First-principles data

Formula	Space group	Method	Long-wave refractive index by DMFT	lab value
FeO	Immm	PBEsol+DMFT at 600 K with no U on the anions, paramagnetic, at long wavelengths	2.07	FeO (cubic, Fm-3m): refractive index = 2.32 (at 589 nm, 298 K)